## ZrVO4 in I41/a
hybrid DFT (HSE06) results
high-frequency dielectric constant: 5.40
refractive index n: 2.32
optical birefringence: 0.119
optical reflectivity at photon energies below E_g: 0.159
electronic polarizability: 9.09 Å³ per formula unit

## La8GaAl7O24 in Pm-3m
hybrid DFT (HSE06) results
high-frequency dielectric constant: 4.25
refractive index n: 2.06
optical birefringence: 0.000
optical reflectivity at photon energies below E_g: 0.120
electronic polarizability: 54.4 Å³ per formula unit

## Ca2OTe in P4/nmm
hybrid DFT (HSE06) results
high-frequency dielectric constant: 4.98
refractive index n: 2.23
optical birefringence: 0.107
optical reflectivity at photon energies below E_g: 0.145
electronic polarizability: 12.5 Å³ per formula unit

## KNbF6 in P42/mcm
DFT (r2SCAN) results
remark: has imaginary modes
high-frequency dielectric constant: 2.05
ionic part of the relative permittivity: 5.78
refractive index n: 1.43
optical birefringence: 0.008
optical reflectivity at photon energies below E_g: 0.032
electronic polarizability: 8.31 Å³ per formula unit